{"formula": "monoclinic InNbO4 (indium niobate)", "sg": "No. 13", "xc": "CAM-B3LYP", "unit cell volume [Å³]": 144.6, "number of atoms in the cell": 12}
{"formula": "D03-ordered Fe3Co", "xc": "r²SCAN", "unit cell volume (Z = 4) [Å³]": 182.9}
{"formula": "anatase-type zirconia", "sg": "No. 141", "xc": "SevenNet-0 (machine-learned potential)", "unit cell volume [Å³]": 179.1, "number of formula units Z": 4}
{"formula": "orthorhombic BeSiP2", "sg": "No. 29", "xc": "r²SCAN", "unit cell volume [Å³]": 534.1, "number of atoms in the cell": 32}
{"formula": "GaSbO4", "sg": "P21212", "xc": "HSE", "unit cell volume (12 atoms) [Å³]": 126.7}
{"formula": "BaSe3", "sg": "P-421m", "xc": "HSE", "unit cell volume (8 atoms) [Å³]": 230.2}
{"formula": "monoclinic CuInW2O8", "sg": "No. 3", "xc": "MACE-MPA-0 (machine-learned potential)", "unit cell volume [Å³]": 148.0, "number of atoms in the cell": 12, "volume per atom [Å³]": 12.33}
{"formula": "hexagonal TiO (titanium monoxide)", "sg": "No. 187", "xc": "CHGNet 0.3.0 (machine-learned potential)", "unit cell volume [Å³]": 19.49, "number of atoms in the cell": 2}
{"formula": "LaYIn2Sc4Te4", "sg": "I4mm", "xc": "PET-OMAD-S (machine-learned potential)", "unit cell volume [Å³]": 627.3, "number of atoms in the cell": 24, "volume per atom [Å³]": 26.14}
{"formula": "tetragonal Sc3Ni2Zn", "sg": "No. 123", "xc": "HISS", "unit cell volume [Å³]": 99.84, "number of formula units Z": 1}
{"formula": "α-ThSi2-type lanthanum disilicide", "xc": "RPBE", "unit cell volume (Z = 4) [Å³]": 267.1, "volume per atom [Å³]": 22.26}
{"formula": "tetragonal Ga3P2Sb", "sg": "No. 119", "xc": "PET-OMAD-S (machine-learned potential)", "unit cell volume (12 atoms) [Å³]": 271.7}